rev-vdW-DF2 predicts that CuYSi (space group No. 194) has a unit cell volume of 111.2 Å³ and a number of formula units Z of 2.
GGA-PBEsol predicts that InP (space group No. 140) has a unit cell volume (16 atoms) of 321.8 Å³.
r²SCAN gives Nb8InSb (space group R-3m) a unit cell volume (hexagonal axes, 30 atoms) of 561.6 Å³.
GGA-PBEsol gives Co4MgTe2Se3 (space group No. 1) a unit cell volume of 183.4 Å³, a number of atoms in the cell of 10 and a volume per atom of 18.34 Å³.